Calculated properties

crystal; space group; case; method; remark; result
InVO3; Pm-3m; double counting: following, bands: pbesol, kelvin: 600; PBEsol+DMFT at 600 K; -; magnetic-ion character at the poorer band edge in DMFT, set to 0 if gapless or if a wide band determines the gap 0.00 %
schreibersite (Fe3P); -; -; r²SCAN+DMFT at 600 K with a fixed double counting; -; "magnetic-ion character at the poorer band edge in DMFT, set to 0 if gapless or if a wide band determines the gap 0.00 %; site-averaged persistent magnetic moment μ_Fe in DMFT 1.06 Bohr magnetons"
Fe3GaSi2; P6/mmm; -; PBEsol+DMFT at 600 K with a fixed double counting; -; magnetic-ion character at the poorer band edge in DMFT, set to 0 if gapless or if a wide band determines the gap 0.00 %
ThMnSi2; Cmcm; double counting: fixed, bands: r2scan, kelvin: 600; r²SCAN+DMFT at 600 K with a fixed double counting; -; magnetic-ion character at the poorer band edge in DMFT, set to 0 if gapless or if a wide band determines the gap 0.00 %
TiVN2; R-3m; double counting: fixed, bands: r2scan, kelvin: 600; r²SCAN+DMFT at 600 K with a fixed double counting; -; magnetic-ion character at the poorer band edge in DMFT, set to 0 if gapless or if a wide band determines the gap 0.00 %
ZnCr4N5; I4/m; double counting: following, bands: r2scan, kelvin: 600; r²SCAN+DMFT at 600 K; -; magnetic-ion character at the poorer band edge in DMFT, set to 0 if gapless or if a wide band determines the gap 0.00 %
FeB3; P2_1/m; double counting: fixed, bands: r2scan, kelvin: 600; r²SCAN+DMFT at 600 K with a fixed double counting; -; magnetic-ion character at the poorer band edge in DMFT, set to 0 if gapless or if a wide band determines the gap 0.00 %
CaTb3Mn4O12; Pm; double counting: fixed, kelvin: 600; r²SCAN+DMFT at 600 K with a fixed double counting; 4f levels left out; magnetic-ion character at the poorer band edge in DMFT, set to 0 if gapless or if a wide band determines the gap 0.00 %
LaCoSb2; P4/nmm; double counting: fixed, bands: r2scan, kelvin: 600; r²SCAN+DMFT at 600 K with no U on the anions and a fixed double counting; -; magnetic-ion character at the poorer band edge in DMFT, set to 0 if gapless or if a wide band determines the gap 0.00 %
Co5Pd8S14; C222; double counting: fixed, bands: pbesol, kelvin: 600; PBEsol+DMFT at 600 K with a fixed double counting; -; magnetic-ion character at the poorer band edge in DMFT, set to 0 if gapless or if a wide band determines the gap 0.00 %
Fe5SiB2; I4/mcm; -; r²SCAN+DMFT at 600 K with a fixed double counting; -; "magnetic-ion character at the poorer band edge in DMFT, set to 0 if gapless or if a wide band determines the gap 0.00 %; site-averaged persistent magnetic moment μ_Fe in DMFT 0.74 Bohr magnetons"
Co13Ga3; Amm2; -; PBEsol+DMFT at 600 K with a fixed double counting; -; magnetic-ion character at the poorer band edge in DMFT, set to 0 if gapless or if a wide band determines the gap 0.00 %
NiTaN2; C2/m; double counting: fixed, bands: r2scan, kelvin: 600; r²SCAN+DMFT at 600 K with a fixed double counting; -; magnetic-ion character at the poorer band edge in DMFT, set to 0 if gapless or if a wide band determines the gap 0.00 %
MgFe3Ni3P4; P-6m2; double counting: fixed, kelvin: 600; PBEsol+DMFT at 600 K with a fixed double counting; -; magnetic-ion character at the poorer band edge in DMFT, set to 0 if gapless or if a wide band determines the gap 0.00 %
Mn2VGe; Fm-3m; double counting: fixed, kelvin: 600; r²SCAN+DMFT at 600 K with a fixed double counting; -; magnetic-ion character at the poorer band edge in DMFT, set to 0 if gapless or if a wide band determines the gap 0.00 %
Mn3FeGe4; R3; double counting: fixed, bands: pbesol, kelvin: 600; PBEsol+DMFT at 600 K with a fixed double counting; -; "magnetic-ion character at the poorer band edge in DMFT, set to 0 if gapless or if a wide band determines the gap 0.00 %; site-averaged persistent magnetic moment μ_Mn in DMFT 1.91 Bohr magnetons"
FeCoAl2; P4/mmm; double counting: fixed, bands: r2scan, kelvin: 600; r²SCAN+DMFT at 600 K with a fixed double counting; -; magnetic-ion character at the poorer band edge in DMFT, set to 0 if gapless or if a wide band determines the gap 0.00 %
Mo6FeCo2B6; Immm; double counting: fixed, bands: r2scan, kelvin: 600; r²SCAN+DMFT at 600 K with a fixed double counting; -; magnetic-ion character at the poorer band edge in DMFT, set to 0 if gapless or if a wide band determines the gap 0.00 %
WRu3; P-6m2; -; PBEsol+DMFT at 600 K with a fixed double counting; -; magnetic-ion character at the poorer band edge in DMFT, set to 0 if gapless or if a wide band determines the gap 0.00 %
Ti24CrAl7; P-6m2; double counting: fixed, bands: r2scan, kelvin: 600; r²SCAN+DMFT at 600 K with a fixed double counting; -; magnetic-ion character at the poorer band edge in DMFT, set to 0 if gapless or if a wide band determines the gap 0.00 %
LaFeSiH; P4/nmm; double counting: fixed, bands: pbesol, kelvin: 600; PBEsol+DMFT at 600 K with a fixed double counting; -; magnetic-ion character at the poorer band edge in DMFT, set to 0 if gapless or if a wide band determines the gap 0.00 %
Lu2Co15Ru2; R-3m; double counting: fixed, kelvin: 600; PBEsol+DMFT at 600 K with a fixed double counting; -; magnetic-ion character at the poorer band edge in DMFT, set to 0 if gapless or if a wide band determines the gap 0.00 %
K2Li2Ti3Te6; R-3m; double counting: fixed, bands: r2scan, kelvin: 600; r²SCAN+DMFT at 600 K with a fixed double counting; -; magnetic-ion character at the poorer band edge in DMFT, set to 0 if gapless or if a wide band determines the gap 0.00 %
ReMn2B; Cmcm; -; r²SCAN+DMFT at 600 K with a fixed double counting; -; magnetic-ion character at the poorer band edge in DMFT, set to 0 if gapless or if a wide band determines the gap 0.00 %
ScTi3N4; Cmmm; -; PBEsol+DMFT at 600 K; -; magnetic-ion character at the poorer band edge in DMFT, set to 0 if gapless or if a wide band determines the gap 0.00 %
ScNi3H; P6_3/mmc; -; r²SCAN+DMFT at 600 K with a fixed double counting; -; magnetic-ion character at the poorer band edge in DMFT, set to 0 if gapless or if a wide band determines the gap 0.00 %
Ba2CuIrO6; I4/m; -; PBEsol+DMFT at 600 K; -; magnetic-ion character at the poorer band edge in DMFT, set to 0 if gapless or if a wide band determines the gap 0.00 %
Fe5Ga2Si; I4/mmm; -; PBEsol+DMFT at 600 K with a fixed double counting; -; "magnetic-ion character at the poorer band edge in DMFT, set to 0 if gapless or if a wide band determines the gap 0.00 %; site-averaged persistent magnetic moment μ_Fe in DMFT 1.52 Bohr magnetons"
LaTi2Ir2; I4/mmm; -; PBEsol+DMFT at 600 K with a fixed double counting; -; magnetic-ion character at the poorer band edge in DMFT, set to 0 if gapless or if a wide band determines the gap 0.00 %
LiV2O5; Pmn2_1; -; PBEsol+DMFT at 600 K; -; magnetic-ion character at the poorer band edge in DMFT, set to 0 if gapless or if a wide band determines the gap 26 %
CeCrGe3; P6_3/mmc; -; r²SCAN+DMFT at 600 K with a fixed double counting and no 4f levels on trivalent Ce; -; "magnetic-ion character at the poorer band edge in DMFT, set to 0 if gapless or if a wide band determines the gap 0.00 %; site-averaged persistent magnetic moment μ_Cr in DMFT 1.88 Bohr magnetons"
MnCoP2; Pmn2_1; double counting: fixed, bands: r2scan, kelvin: 600; r²SCAN+DMFT at 600 K with a fixed double counting; -; magnetic-ion character at the poorer band edge in DMFT, set to 0 if gapless or if a wide band determines the gap 0.00 %